r2SCAN+U predicts that NdFeO<sub>3</sub> in No. 62 has a cell volume V (20 atoms) of 238.8 Å³.
rev-vdW-DF2 gives C14 ZrAl<sub>2</sub> a cell volume V (Z = 4) of 210.6 Å³.
PBEsol gives CaY<sub>5</sub>Ni<sub>2</sub>N<sub>6</sub> in No. 99 a cell volume V (14 atoms) of 198.0 Å³.
r2SCAN gives KEuF<sub>4</sub> in No. 62 a cell volume V (Z = 4) of 348.2 Å³.
r2SCAN predicts that LaPt<sub>4</sub>Au in No. 216 has a cell volume V of 445.0 Å³ and a number of atoms in the cell of 24.
PET-MAD-S 1.6 (machine-learned potential) gives defect stannite ZnIn2Se4 in I-42m a cell volume V of 385.7 Å³ and a number of formula units Z of 2.
PBEsol gives Ruddlesden-Popper Sr2ZrO4 in I4/mmm a cell volume V (Z = 2) of 214.0 Å³.
rVV10 gives Rh<sub>5</sub>Co in No. 164 a cell volume V of 83.97 Å³ and a number of formula units Z of 1.
r2SCAN gives HfZr<sub>3</sub>Zn<sub>2</sub>N<sub>2</sub> in No. 8 a cell volume V of 253.6 Å³, a number of formula units Z of 2 and a volume per atom of 15.85 Å³.
r2SCAN predicts that fluorite-type ZrH<sub>2</sub> has a cell volume V (Z = 4) of 110.1 Å³ and a volume per atom of 9.177 Å³.
r2SCAN+rVV10 predicts that Ba7Bi4O in C2/m has a cell volume V of 1049 Å³ and a number of formula units Z of 2.
r2SCAN+rVV10 predicts that Ge<sub>2</sub>Te<sub>3</sub> in No. 163 has a cell volume V of 672.0 Å³ and a number of atoms in the cell of 20.